Computed values

[WC] L12 Ag3Au: volume of the unit cell (4 atoms) = 67.05 Å³, volume per atom = 16.76 Å³
[r²SCAN] Pt4Cu3Al (I4/mmm): volume of the unit cell (16 atoms) = 217.6 Å³
[MACE-MPA-0+D3(BJ) (machine-learned potential)] t-Se: volume of the unit cell = 86.16 Å³, number of atoms in the cell = 3
[PBE+D3(BJ)] Hf2SeTe3 (P3m1): volume of the unit cell = 167.2 Å³, number of formula units Z = 1